compound  space group  case  theory  result
lanthanum zirconate  Fd3̄m  start: r²SCAN  G0W0@r²SCAN  smallest direct quasiparticle gap from G0W0 on top of r2SCAN 6.05 eV; energy of the minimum direct gap above E_g in r²SCAN-based G₀W₀ 0.03 eV
Ni₂Si/Si(110) stack, with Se segregation  -  -  DFT (r2SCAN)  energy per unit interface area 1.08 J m⁻²